compound	symmetry	functional	conventional cell volume (hexagonal axes, 24 atoms) [Å³]
InGa2AlAs4	R3m	SCAN	578.1